NaMnAsO$_4$ in Pnma, #62 by r2SCAN + SOC => magnetic anisotropy constant 0.043 MJ/m³, magnetic anisotropy energy 0.024 meV per magnetic atom
MgMnSb$_2$S$_4$Br$_2$ in C2/m, #12 by r2SCAN + SOC => magnetic anisotropy constant 0.062 MJ/m³, magnetic anisotropy energy 0.089 meV per magnetic atom